- WCo3 (P-6m2, hexagonal): r2SCAN meta-GGA mass density 12.21 g/cm3, energy relative to the most stable decomposition products 305 meV per atom, cohesive energy 5.23 eV per atom, total density of states (TDOS) at EF 0.93 per eV per atom